Within mBEEF, GdSc2ZnN in P4/mmm is found to have a cell volume V of 94.53 Å³ and a number of atoms in the cell of 5.